First-principles data

According to r²SCAN, the (11-20) surface of MgCd2Zn2Se5 (space group R3m) (8.3 Å film) has a surface energy γ of 0.37 J m-2.

According to r²SCAN+rVV10, the (110) surface of Li2AuSb (space group F-43m) has a surface energy γ of 0.60 J m-2.